First-principles data

ZnSiBi2 in I-42d by r2SCAN => conventional cell volume 489.4 Å³, number of formula units Z 4
Ti3WAlCo in Amm2 by PBEsol => cell volume 352.7 Å³, number of atoms in the cell 24
low-temperature orthorhombic NiLa2O4 by HSE06 => conventional cell volume (28 atoms) 379.7 Å³
NaCl-type yttrium monosulphide by BEEF-vdW => volume of the unit cell (Z = 4) 170.2 Å³